Calculated properties

Within MS1, SnGe2 in P6_222, hexagonal is found to have a formation energy of 0.25 eV/atom.
Within derived from HSE06, and from the study of a defect (r2SCAN, against HSE06's band edges, with one trapped carrier's self-interaction removed), a substitutional Li impurity at the Zn site in Zn2PI in I-42d, tetragonal is found to have a distance of the dopant's acceptor level from the nearer band edge of 0.75 eV.
Within r²SCAN, Pa2NHSe2 in Ibam is found to have a volume of 18.0 Å³/atom.
Within r²SCAN, PdIr5La8 in I-4, tetragonal is found to have a mean Bader basin volume (La) of 22.6 Å³, a mean Bader basin volume (Ir) of 31.5 Å³ and a mean Bader basin volume (Pd) of 29.6 Å³.
A substitutional S impurity at the Zr site in a-O66.67Zr33.33 (mean over sites) was studied in HSE (remark: this method failed its lab check; a learned potential made the glass), where its transition level above valence band (+2/+1) equals 4.03 eV, its transition level below conduction band (+2/+1) equals 1.18 eV, its transition level above valence band (+1/0) equals 1.21 eV, its transition level below conduction band (+1/0) equals 4.00 eV, its transition level above valence band (0/-1) equals 3.90 eV and its transition level below conduction band (0/-1) equals 1.31 eV.
Within PBE0, a complex of a substitutional Al impurity at the Si site and a substitutional Hf impurity at the Si site in beta-trisilicon tetranitride (remark: some electrons of Al_Si–Hf_Si(-2) may be the host's own; some electrons of Al_Si–Hf_Si(-3) may be the host's own) is found to have a transition level above valence band (-2/-3) of 5.74 eV.
Within BEEF-vdW, Al2NbTi in P4/mmm, tetragonal (2 + 2 superlattice) is found to have an elastic constant C44 of 112.1 GPa.
InSrNaBr6 in P-31c, trigonal was studied in r2SCAN+rVV10, where its energy above hull equals 40 meV/atom, its cohesive energy equals 3.24 eV/atom and its density equals 4.04 g/cm³.
Within r2SCAN+rVV10, NdPdBi in F-43m is found to have a rms displacement along one axis at 0 K (Nd) of 0.034 Å, a rms displacement along one axis at 0 K (Pd) of 0.040 Å and a rms displacement along one axis at 0 K (Bi) of 0.031 Å.
Within r2SCAN+U, VMgSiO5 in P1, triclinic is found to have a largest spin moment within a sphere of 0.75 μB.
Within r2SCAN+rVV10, Al4PS2Br5 in Cmc21 is found to have a net magnetic moment of 0.00 μB/atom.
ordered NiGe0.125Si0.875 in P-1, triclinic was studied in r²SCAN, where its bulk modulus equals 176 GPa.
Al5CoY in P4/mmm, tetragonal was studied in MACE-MPA-0 (machine-learned potential), where its volume equals 17.2 Å³/atom.
Within r2SCAN+rVV10, Sn2CdPbBr8 in P2/m, monoclinic is found to have a theoretical least direct gap of 2.38 eV and a theoretical band gap with spin-orbit coupling of 2.12 eV.
Au3Rb3Sb2 in R-3m, rhombohedral was studied in HSE, where its theoretical band gap equals 1.63 eV.
Within r²SCAN, the Ga7Co2Mg3(110) surface in C2/c, monoclinic (no spin) is found to have a surface energy of 1.07 J/m2.
Within r²SCAN, Ba14Li5Na11N6 in F-43m, cubic is found to have an electrons outside the atoms per formula unit of 4.44.
A neutral Hf vacancy in Ti2Al2Hf2C5 in R-3m (33-atom cell) was studied in HSE (remark: doubtful: the average over energy may be far from the value at the Fermi level itself, and can even change the other way), where its density of states within about 0.4 eV of the Fermi level equals 0.166 states/eV per atom.
Within HSE, GdSF in P4/nmm is found to have a net magnetic moment of 2.33 μB/atom.
MnCmO3 in Pnma, orthorhombic was studied in r2SCAN+U, where its site moments (Mn) equals -3.34 μB and its site moments (Cm) equals 6.38 μB.
AuZrMg in P-62m, hexagonal was studied in HSE, where its lowest optical phonon at the zone centre (negative if imaginary) equals 75.27 cm⁻¹.
Within r²SCAN, MoV2Ti6 in P-1, triclinic is found to have a shear modulus of 46.6 GPa, a Young's modulus of 124 GPa, a Poisson ratio of 0.33, a density of 5.48 g/cm³, a hydrostatic bulk modulus of 119 GPa and a universal anisotropy index of 0.21.
Within HSE, the As 3d5/2 core level of ordered AlSb0.75As0.25 in P-43m, cubic is found to have a binding energy from the valence band top of 40.06 eV.
Within HSE, B4NPAs2 in Pm, monoclinic is found to have a theoretical band gap of 0.85 eV.
Within HSE, InSbSe in Pnma is found to have a theoretical band gap of 1.18 eV.
Within r²SCAN, K3InI6O18 in P-1, triclinic is found to have an elastic constant (C44) of 21.4 GPa, an elastic constant (C55) of 22.3 GPa, an elastic constant (C66) of 20.2 GPa, an elastic constant (C14) of -1.4 GPa, an elastic constant (C15) of 3.2 GPa and an elastic constant (C16) of 5.7 GPa.
Ir2Ni4Fe in C2/m, monoclinic was studied in r²SCAN, where its volume equals 12.0 Å³/atom.
Within HSE, NiCu3 in Fm-3m, cubic (on the lattice of Cu3Al) is found to have a net magnetic moment of 0.00 μB/atom.
the AlTi2(11-20) surface in P6_3/mmc, hexagonal was studied in r²SCAN, where its work function equals 4.47 eV.
AuBiTe in C2/c, monoclinic was studied in r2SCAN+rVV10, where its density equals 10.35 g/cm³, its energy above competing phases equals 30 meV/atom and its cohesive energy equals 3.04 eV/atom.
Within r²SCAN, GaIr4Y2Si3 in P-4m2, tetragonal is found to have a resistivity times mean free path along worst axis of 22.7 ×10⁻¹⁶ Ω m².
Within GGA-PBEsol, InTa6Sb in Pm-3, cubic is found to have a density of 15.14 g/cm³, an energy above competing phases of 71 meV/atom and a states at Fermi level of 1.31 per eV per atom.